Computed values

We ran r²SCAN on CuAgAu2 (space group P4/mmm) and found that its elastic constant C11 is 164 GPa, its elastic constant C12 is 121 GPa, its elastic constant C13 is 133 GPa, its elastic constant C33 is 155 GPa, its elastic constant C44 is 50.2 GPa and its elastic constant C66 is 30.7 GPa.
When SrDy₂O₄ (space group No. 62) is calculated with r²SCAN, the elastic constant C11 is 169 GPa, the elastic constant C12 is 75.6 GPa, the elastic constant C13 is 59.7 GPa, the elastic constant C22 is 286 GPa, the elastic constant C23 is 91.3 GPa and the elastic constant C33 is 232 GPa.
When Ho3ScO6 (space group R-3) is calculated with r²SCAN, the elastic constant C15 is 9.2 GPa.
We ran r²SCAN on LaPaN₂Te (space group No. 107) and found that its elastic constant C11 is 208 GPa, its elastic constant C12 is 47.6 GPa, its elastic constant C13 is 44.8 GPa, its elastic constant C33 is 115 GPa, its elastic constant C44 is 16.7 GPa and its elastic constant C66 is 81.4 GPa.
When MgTa₂Pt₉ (space group No. 123) is calculated with r²SCAN, the elastic constant C11 is 374 GPa, the elastic constant C12 is 186 GPa, the elastic constant C13 is 187 GPa, the elastic constant C33 is 355 GPa, the elastic constant C44 is 132 GPa and the elastic constant C66 is 136 GPa.
When NiPtP (space group No. 11) is calculated with r²SCAN, the elastic constant C11 is 230 GPa, the elastic constant C12 is 158 GPa, the elastic constant C13 is 157 GPa, the elastic constant C22 is 266 GPa, the elastic constant C23 is 191 GPa and the elastic constant C33 is 279 GPa.
We ran r²SCAN on LuCuSn (space group No. 186) and found that its elastic constant C11 is 175 GPa, its elastic constant C12 is 67.4 GPa, its elastic constant C13 is 44.8 GPa, its elastic constant C33 is 143 GPa and its elastic constant C44 is 71.8 GPa.
We ran r2SCAN+U on CuCo₂F₉ (space group No. 5) and found that its elastic constant C46 is 44.3 GPa.
When MgInAlTe₄ (space group No. 82) is calculated with r2SCAN+rVV10, the elastic constant C16 is 1.5 GPa.
When juangodoyite Na₂Cu(CO₃)₂ is calculated with r²SCAN, the elastic constant C44 is 36.3 GPa, the elastic constant C55 is 17.5 GPa, the elastic constant C66 is 23.3 GPa, the elastic constant C15 is -0.4 GPa, the elastic constant C25 is 7.2 GPa and the elastic constant C35 is 0.4 GPa.
We ran r²SCAN on MgAl₆O₁₀ (space group No. 8) and found that its elastic constant C46 is -45.6 GPa.
When AgTa2Te4 (space group Pm) is calculated with r2SCAN+rVV10, the elastic constant C11 is 137 GPa, the elastic constant C12 is 29.8 GPa, the elastic constant C13 is 38.3 GPa, the elastic constant C22 is 91.0 GPa, the elastic constant C23 is 47.8 GPa and the elastic constant C33 is 85.7 GPa.
We ran r2SCAN+U on Fe₃Ge₂O₈ (space group No. 14) and found that its elastic constant C46 is -0.9 GPa.
We ran r2SCAN+rVV10 on CrO₂F₂ (space group No. 14) and found that its elastic constant C11 is 28.5 GPa, its elastic constant C12 is 9.0 GPa, its elastic constant C13 is 18.3 GPa, its elastic constant C22 is 33.4 GPa, its elastic constant C23 is 11.4 GPa and its elastic constant C33 is 67.2 GPa.
We ran r2SCAN+rVV10 and r2SCAN on Ga₂TeSe₂ (space group No. 9) and found that its elastic constant C11 is 59.0 GPa, its elastic constant C12 is 16.6 GPa, its elastic constant C13 is 14.2 GPa, its elastic constant C22 is 46.0 GPa, its elastic constant C23 is 20.6 GPa and its elastic constant C33 is 88.9 GPa.
When Rb₂SiOSe₂ (space group No. 12) is calculated with r2SCAN+rVV10 (remark: elastically unstable), the elastic constant C46 is -3.6 GPa.
When C₁₃H₉CdN₅S₅ (space group No. 2) is calculated with r2SCAN+rVV10, the elastic constant C45 is 2.4 GPa, the elastic constant C46 is 0.6 GPa and the elastic constant C56 is 0.0 GPa.
We ran r²SCAN on SrPdSi₂ (space group No. 63) and found that its elastic constant C44 is 59.5 GPa, its elastic constant C55 is 39.1 GPa and its elastic constant C66 is 38.2 GPa.
When BaZn₃As₃ (space group No. 223) is calculated with r²SCAN, the elastic constant C11 is 64.7 GPa, the elastic constant C12 is 56.1 GPa and the elastic constant C44 is 12.7 GPa.
When Mg8Au2Ga (space group C2/m) is calculated with r²SCAN, the elastic constant C44 is 44.1 GPa, the elastic constant C55 is 17.0 GPa, the elastic constant C66 is 29.0 GPa, the elastic constant C15 is -9.1 GPa, the elastic constant C25 is 1.7 GPa and the elastic constant C35 is 6.4 GPa.
We ran r²SCAN on YCoRuSi₂ (space group No. 119) and found that its elastic constant C11 is 291 GPa, its elastic constant C12 is 115 GPa, its elastic constant C13 is 93.6 GPa, its elastic constant C33 is 251 GPa, its elastic constant C44 is 100 GPa and its elastic constant C66 is 128 GPa.
We ran r²SCAN on LaAg4In2 (space group I4/mmm) and found that its elastic constant C11 is 135 GPa, its elastic constant C12 is 62.0 GPa, its elastic constant C13 is 45.9 GPa, its elastic constant C33 is 144 GPa, its elastic constant C44 is 23.7 GPa and its elastic constant C66 is 22.1 GPa.
We ran r²SCAN on La₁₀Sn₃Te₃ (space group No. 189) and found that its elastic constant C11 is 98.2 GPa, its elastic constant C12 is 41.3 GPa, its elastic constant C13 is 27.9 GPa, its elastic constant C33 is 84.0 GPa and its elastic constant C44 is 25.6 GPa.
We ran r2SCAN+U on ScTi2VO6 (space group P1) and found that its elastic constant C24 is 2.5 GPa, its elastic constant C25 is -4.4 GPa, its elastic constant C26 is -3.5 GPa, its elastic constant C34 is 5.3 GPa, its elastic constant C35 is 7.2 GPa and its elastic constant C36 is 1.2 GPa.